First-principles data

SrPt3P (P4/nmm)
functional: r2SCAN
remark: has imaginary modes
lowest phonon frequency ω_min (imaginary shown as negative): -17 cm-1
ω_max: 436 cm-1

CaPd2As2 (P4/nmm)
functional: r2SCAN
intensity reflection coefficient at 450 nm: 28 %
intensity reflection coefficient at 550 nm: 58 %
intensity reflection coefficient at 633 nm: 66 %
intensity reflection coefficient at 650 nm: 67 %

InAl3As4 (P-43m), point defect As_i
functional: r2SCAN with HSE06 band edges
remark: further charges may be stable
ZPL position for hole capture by a center of charge -1: 1.21 eV
E_rel (h⁺ capture at q = -1): 0.20 eV
mean phonon energy E_ph for capture of a hole by the -1 charge state: 31 meV
S (Huang–Rhys, lower bound) for h⁺ capture at q = -1: 6.5
classical nonradiative hole-trapping barrier (defect charge -1 before capture): 1.25 eV
emission peak energy for radiative hole capture in charge state -1: 1.01 eV

quartz (silica) (P3_221), B_Si-C_Si pair
functional: r2SCAN
remark: the host may rearrange around B_Si–C_Si(+1)
transition level ε(+/0) measured from the VBM: 0.03 eV